Ca2YS3 (Immm) by r²SCAN => C44 38.5 GPa, C55 75.3 GPa, C66 38.5 GPa
BeZn4Te5 (R3m), Li(Zn) (site 3 of 4), substituted fraction x = 1/16 by vdW-DF2 (remark: doubtful: it includes the strain energy of another functional's geometry) => ΔE_sub -0.36 eV
La2GeS5 (P21/c), absolute temperature 600 K by r²SCAN => ω at 50% κph accumulation (100 nm grains) 40 cm^-1, ω at 90% κph accumulation (100 nm grains) 94 cm^-1
arsenopyrite-type FeSbS by r²SCAN+rVV10 => heat of formation -0.29 eV/atom
L12 CrNi3 by r²SCAN => logarithmic volume derivative of the magnetic moment 1.82, hydrostatic bulk modulus 195 GPa
Cs2NpO4 (I4/mmm) by r²SCAN+rVV10 => G 26 GPa, Young's modulus 67 GPa
Cs2UBr4F2 (C2/m) by r²SCAN+U => average QTAIM atomic volume of Cs 39.9 Å³, average QTAIM atomic volume of U 19.4 Å³, average QTAIM atomic volume of Br 42.1 Å³, average QTAIM atomic volume of F 19.7 Å³
In2SnTe (I-42d) by PBEsol => C44 20.58 GPa, polycrystalline Poisson's ratio ν (Hill average) 0.310, isotropic aggregate VP 3.202 km/s, speed of sound (shear waves, polycrystal) 1.680 km/s, elastic Debye temperature θD 169.6 K
Ti (P63/mmc), migration of the W(Ti)–v(Ti) pair, hcp by r²SCAN => migration energy in the (0 0 1) plane 0.62 eV, highest TS energy among impurity hops 0.62 eV, activation barrier for 3D migration (upper bound) 0.66 eV, diffusion activation energy Q 2.81 eV, vacancy formation energy (Evf) 2.34 eV, dopant–vacancy binding energy (positive for a bound pair) 0.16 eV [experimental value: Ti (β, Im-3m): activation energy of diffusion 1.9037 eV (for W, below about 1200 C, radioactive tracer)]
Zr5Sb3S (P63/mcm), (10-10) surface, ending in Sb over Zr by r²SCAN => average surface stress (fxx + fyy)/2 (positive in tension) 3.1 N/m
MgMnSe2 (P-4m2), pressure: 1.5 GPa by WC => maximum local spin moment 4.163 Bohr magnetons
TiSnF6 (C2), (100) surface by PBEsol => surface ionisation energy 7.46 eV
ZrPtZn2 (F-43m), (110) surface plane, 6.7-Å-thick slab by LDA => workfunction 3.95 eV
Cu2NiGaS4 (I-42m) by r²SCAN => maximum spin moment within an atomic sphere 1.24 Bohr magnetons
Hf2RhIrBi2 (Pm) by r²SCAN => average QTAIM atomic volume of Hf 15.3 Å³, average QTAIM atomic volume of Rh 22.6 Å³, average QTAIM atomic volume of Ir 25.7 Å³, average QTAIM atomic volume of Bi 26.1 Å³
BaIr2Sb2 (P21/m) by r²SCAN => density of states at the Fermi energy 0.50 per eV per atom
Ca2PdAlO6 (P21/c) by r²SCAN => imaginary dielectric function ε2 (interband only) at 0.5 eV 4.5, imaginary dielectric function ε2 (interband only) at 0.75 eV 2.9, imaginary dielectric function ε2 (interband only) at 1 eV 1.7, imaginary dielectric function ε2 (interband only) at 1.25 eV 1.0, imaginary dielectric function ε2 (interband only) at 1.5 eV 0.67, imaginary dielectric function ε2 (interband only) at 2 eV 0.55
LiY2AuO2Te2 (P-4m2), +0.8% [100] uniaxial strain by PBEsol => E_strain 0.436 meV per atom, stress along the uniaxial loading direction (positive for tension) 0.908 GPa
InAlN2 (Pmc21) by r²SCAN+rVV10 => G 85 GPa, Young's modulus 218 GPa
Cr6S (P-31m) by GAM => heat of formation 0.65 eV/atom
MnRhSb (F-43m) by r²SCAN => n(Mn 3d) per atom summed over filled states 5.5, centroid of the occupied Mn 3d PDOS (EF = 0) -2.85 eV, n(Rh 4d) per atom summed over filled states 8.6, centroid of the occupied Rh 4d PDOS (EF = 0) -2.72 eV, n(Sb 5s) per atom summed over filled states 1.6, centroid of the occupied Sb 5s PDOS (EF = 0) -9.98 eV
Ta2Pt3S2Se8 (C2/m) by rev-vdW-DF2 => calculated VBM–CBM gap 0.00 eV
BaPd(PO4)2 (C2/m), Pd(Ba), in equilibrium with the host's decomposition products by r²SCAN with HSE06 band edges (remark: further charges may be stable) => energy of defect formation with the Fermi level at the gap centre 1.82 eV
IrPdAl4 (C2/m) by r²SCAN => heat of formation -0.71 eV/atom
Li2PaSbO6 (R-3) by r²SCAN => electron band mass 39.00 m₀
ScBr3 (R-3), electrons as charge carriers by r²SCAN + spin-orbit coupling => Seebeck coefficient at room temperature and a carrier concentration of 1e+18 cm⁻³ -771 μV K⁻¹, Seebeck coefficient at room temperature and a carrier concentration of 1e+19 cm⁻³ -573 μV K⁻¹, Seebeck coefficient at room temperature and a carrier concentration of 1e+20 cm⁻³ -375 μV K⁻¹, Seebeck coefficient at room temperature and a carrier concentration of 1e+21 cm⁻³ -180 μV K⁻¹
Pb2HgUO8 (Pmmm) by HSE06 => calculated VBM–CBM gap 0.64 eV
Zr6Fe2Pt (Immm) by r²SCAN => net μ_spin (SOC) 0.31 μB per formula unit
CsFeTiSe3 (P21/m) by r²SCAN+rVV10 => magnetization M 0.50 Bohr magnetons per atom
Ca2ZrO4 (Pbam), Ca(Zr) by DD-RSH-CAM (remark: further charges may be stable) => (−/2−) charge transition level above the VBM 2.53 eV, (−/2−) charge transition level below the CBM 4.42 eV
BaSr2I6 (R-3m) by r²SCAN+rVV10 => lowest zone-center optical phonon frequency (negative if imaginary) 15.21 cm^-1
TiV2Sn (P42/mmc) by r²SCAN => imaginary dielectric function ε2 (interband only) at 3 eV 17, imaginary dielectric function ε2 (interband only) at 5 eV 8.4